{"formula": "monoclinic bismuth orthoniobate (BiNbO4)", "sg": "P2/c, #13", "xc": "DFT-r2SCAN", "enthalpy of formation [eV/atom]": -2.3}